Calculated properties

We ran r2SCAN+rVV10 on F2IPr (space group R-3m, no. 166) and found that its cell volume (hexagonal axes) is 515.3 Å³, its number of atoms in the cell is 24 and its volume per atom is 21.47 Å³. When La7Mo7O30 (space group R-3, no. 148) is calculated with r2SCAN+U, the cell volume (hexagonal axes) is 1737 Å³, the number of atoms in the cell is 132 and the volume per atom is 13.16 Å³.